DFT results

Within r2SCAN+U, NiBaNa₂O₄ (space group I4̄2m) is found to have a cell volume V of 231.7 Å³ and a number of atoms in the cell of 16.